Simulation summary

According to r²SCAN, GaPdLaGe2 (I-4m2, tetragonal) has an optical reflectivity R at 450 nm of 56 %, an optical reflectivity R at 550 nm of 57 %, an optical reflectivity R at 633 nm of 55 % and an optical reflectivity R at 650 nm of 55 %.
According to r²SCAN, Ga6Sc2La (P6/mmm, hexagonal) has an optical reflectivity R at 450 nm of 45 %, an optical reflectivity R at 550 nm of 49 %, an optical reflectivity R at 633 nm of 52 % and an optical reflectivity R at 650 nm of 52 %.
At the r²SCAN level, Ta3MgCa4N8 (R-3m, rhombohedral) shows an optical reflectivity R at 450 nm of 28 %, an optical reflectivity R at 550 nm of 23 %, an optical reflectivity R at 633 nm of 20 % and an optical reflectivity R at 650 nm of 19 %.
At the r²SCAN level, Sc2PdSi3 (P6/mmm) shows an optical reflectivity R at 450 nm of 45 %, an optical reflectivity R at 550 nm of 52 %, an optical reflectivity R at 633 nm of 53 % and an optical reflectivity R at 650 nm of 53 %.
According to r²SCAN, Ag6ZnIn (R-3) has an optical reflectivity R at 450 nm of 78 %, an optical reflectivity R at 550 nm of 77 %, an optical reflectivity R at 633 nm of 80 % and an optical reflectivity R at 650 nm of 81 %.
At the r²SCAN level, SrNiPdAs2 (I-4m2) shows an optical reflectivity R at 450 nm of 38 %, an optical reflectivity R at 550 nm of 49 %, an optical reflectivity R at 633 nm of 49 % and an optical reflectivity R at 650 nm of 49 %.
According to r²SCAN, CaAsO3 (Cmcm, orthorhombic) has an optical reflectivity R at 450 nm of 38 %, an optical reflectivity R at 550 nm of 39 %, an optical reflectivity R at 633 nm of 39 % and an optical reflectivity R at 650 nm of 39 %.
At the r²SCAN level, Rh2RuYB (P4/mmm, tetragonal) shows an optical reflectivity R at 450 nm of 58 %, an optical reflectivity R at 550 nm of 50 %, an optical reflectivity R at 633 nm of 47 % and an optical reflectivity R at 650 nm of 46 %.
At the r²SCAN level, Ir3TaLa2Si4 (P-4m2, tetragonal) shows an optical reflectivity R at 450 nm of 46 %, an optical reflectivity R at 550 nm of 46 %, an optical reflectivity R at 633 nm of 49 % and an optical reflectivity R at 650 nm of 50 %.
According to r²SCAN, Al6RuNi5 (Cmmm, orthorhombic) has an optical reflectivity R at 450 nm of 40 %, an optical reflectivity R at 550 nm of 44 %, an optical reflectivity R at 633 nm of 45 % and an optical reflectivity R at 650 nm of 46 %.
According to r²SCAN, Pd5Ti (Cmmm, orthorhombic) has an optical reflectivity R at 450 nm of 66 %, an optical reflectivity R at 550 nm of 67 %, an optical reflectivity R at 633 nm of 67 % and an optical reflectivity R at 650 nm of 67 %.
At the r²SCAN level, Co2EuSi2 (I4/mmm, tetragonal) shows an optical reflectivity R at 450 nm of 41 %, an optical reflectivity R at 550 nm of 39 %, an optical reflectivity R at 633 nm of 46 % and an optical reflectivity R at 650 nm of 46 %.
According to r²SCAN, Nb5Ga4 (P63/mcm) has an optical reflectivity R at 450 nm of 50 %, an optical reflectivity R at 550 nm of 51 %, an optical reflectivity R at 633 nm of 56 % and an optical reflectivity R at 650 nm of 57 %.
According to r²SCAN, Sn2Hf6Si (P-62m, hexagonal) has an optical reflectivity R at 450 nm of 41 %, an optical reflectivity R at 550 nm of 57 %, an optical reflectivity R at 633 nm of 55 % and an optical reflectivity R at 650 nm of 54 %.
According to r²SCAN, GaMg5La6 (Cmmm, orthorhombic) has an optical reflectivity R at 450 nm of 58 %, an optical reflectivity R at 550 nm of 59 %, an optical reflectivity R at 633 nm of 62 % and an optical reflectivity R at 650 nm of 62 %.
At the r²SCAN level, Pd2IrMg3 (Cmmm, orthorhombic) shows an optical reflectivity R at 450 nm of 56 %, an optical reflectivity R at 550 nm of 61 %, an optical reflectivity R at 633 nm of 64 % and an optical reflectivity R at 650 nm of 64 %.
According to r²SCAN, Ni5Gd (P6/mmm, hexagonal) has an optical reflectivity R at 450 nm of 58 %, an optical reflectivity R at 550 nm of 62 %, an optical reflectivity R at 633 nm of 62 % and an optical reflectivity R at 650 nm of 62 %.
At the r²SCAN level, LaCo2Ga2 (I4/mmm) shows an optical reflectivity R at 450 nm of 43 %, an optical reflectivity R at 550 nm of 53 %, an optical reflectivity R at 633 nm of 62 % and an optical reflectivity R at 650 nm of 63 %.
At the r²SCAN level, Ga3AuLa (I4mm, tetragonal) shows an optical reflectivity R at 450 nm of 55 %, an optical reflectivity R at 550 nm of 58 %, an optical reflectivity R at 633 nm of 61 % and an optical reflectivity R at 650 nm of 61 %.
According to r²SCAN, LaYZn2Ge2 (P63/mmc) has an optical reflectivity R at 450 nm of 46 %, an optical reflectivity R at 550 nm of 48 %, an optical reflectivity R at 633 nm of 55 % and an optical reflectivity R at 650 nm of 55 %.
According to r²SCAN, PtGe (C2/m, monoclinic) has an optical reflectivity R at 450 nm of 53 %, an optical reflectivity R at 550 nm of 52 %, an optical reflectivity R at 633 nm of 50 % and an optical reflectivity R at 650 nm of 50 %.
At the r²SCAN level, PtTm2 (Pnma, orthorhombic) shows an optical reflectivity R at 450 nm of 46 %, an optical reflectivity R at 550 nm of 51 %, an optical reflectivity R at 633 nm of 50 % and an optical reflectivity R at 650 nm of 49 %.
At the r²SCAN level, L12 GaFe3 shows an optical reflectivity R at 450 nm of 57 %, an optical reflectivity R at 550 nm of 65 %, an optical reflectivity R at 633 nm of 72 % and an optical reflectivity R at 650 nm of 72 %.
At the r²SCAN level, Mg4Sb2N (I4/mmm) shows an optical reflectivity R at 450 nm of 33 %, an optical reflectivity R at 550 nm of 23 %, an optical reflectivity R at 633 nm of 19 % and an optical reflectivity R at 650 nm of 18 %.
At the r²SCAN level, In6Pd4Ba (P-6m2, hexagonal) shows an optical reflectivity R at 450 nm of 53 %, an optical reflectivity R at 550 nm of 68 %, an optical reflectivity R at 633 nm of 71 % and an optical reflectivity R at 650 nm of 72 %.
At the r²SCAN level, IrRhHfSc (F-43m, cubic) shows an optical reflectivity R at 450 nm of 33 %, an optical reflectivity R at 550 nm of 36 %, an optical reflectivity R at 633 nm of 48 % and an optical reflectivity R at 650 nm of 51 %.
According to r²SCAN, Cu4Y3Si4 (Immm, orthorhombic) has an optical reflectivity R at 450 nm of 36 %, an optical reflectivity R at 550 nm of 39 %, an optical reflectivity R at 633 nm of 48 % and an optical reflectivity R at 650 nm of 49 %.
At the r²SCAN level, WAlSi (I4mm) shows an optical reflectivity R at 450 nm of 37 %, an optical reflectivity R at 550 nm of 33 %, an optical reflectivity R at 633 nm of 38 % and an optical reflectivity R at 650 nm of 40 %.
According to r²SCAN, Sn4CuNiCa2 (Amm2, orthorhombic) has an optical reflectivity R at 450 nm of 48 %, an optical reflectivity R at 550 nm of 46 %, an optical reflectivity R at 633 nm of 46 % and an optical reflectivity R at 650 nm of 47 %.
At the r²SCAN level, Sc3GaCN (P-3m1) shows an optical reflectivity R at 450 nm of 34 %, an optical reflectivity R at 550 nm of 49 %, an optical reflectivity R at 633 nm of 51 % and an optical reflectivity R at 650 nm of 52 %.
According to r²SCAN, Al5GaTi4 (P4/m, tetragonal) has an optical reflectivity R at 450 nm of 50 %, an optical reflectivity R at 550 nm of 51 %, an optical reflectivity R at 633 nm of 52 % and an optical reflectivity R at 650 nm of 53 %.
According to r²SCAN, GaPt2Ba (R-3m, rhombohedral) has an optical reflectivity R at 450 nm of 42 %, an optical reflectivity R at 550 nm of 51 %, an optical reflectivity R at 633 nm of 54 % and an optical reflectivity R at 650 nm of 56 %.